## In2SiTe (I-42d)
AMSET without the carriers' screening of phonons (r²SCAN's bands fitted to HSE06's, with spin-orbit coupling) results
AMSET hole drift mobility at T = 900 K: 44 cm2/V·s
(S²σ)_max for hole doping (AMSET, T = 900 K): 32.1 μW/(cm K²)
AMSET thermopower at 900 K for 10¹⁹ cm⁻³ hole doping: 411 μV K⁻¹
peak p-type ZT at 900 K with an assumed lattice thermal conductivity: 1.29
hole drift mobility along the second-best axis at T = 900 K from AMSET: 46 cm2/V·s
intrinsic hole–polar-phonon scattering rate at 900 K: 73.1 per ps

## gamma-boron
AMSET without the carriers' screening of phonons (r²SCAN's bands fitted to HSE06's, with spin-orbit coupling) results
AMSET hole drift mobility at T = 900 K: 35 cm2/V·s
(S²σ)_max for hole doping (AMSET, T = 900 K): 68.7 μW/(cm K²)
AMSET thermopower at 900 K for 10¹⁹ cm⁻³ hole doping: 537 μV K⁻¹
peak p-type ZT at 900 K with an assumed lattice thermal conductivity: 2.04
hole drift mobility along the second-best axis at T = 900 K from AMSET: 17 cm2/V·s
intrinsic hole–polar-phonon scattering rate at 900 K: 58.4 per ps

## lead metastannate (PbSnO3) (R-3)
AMSET without the carriers' screening of phonons (r²SCAN's bands fitted to HSE06's, with spin-orbit coupling) results
AMSET hole drift mobility at T = 900 K: 1 cm2/V·s
(S²σ)_max for hole doping (AMSET, T = 900 K): 7.0 μW/(cm K²)
AMSET thermopower at 900 K for 10¹⁹ cm⁻³ hole doping: 580 μV K⁻¹
peak p-type ZT at 900 K with an assumed lattice thermal conductivity: 0.52
hole drift mobility along the second-best axis at T = 900 K from AMSET: 2 cm2/V·s
intrinsic hole–polar-phonon scattering rate at 900 K: 718.4 per ps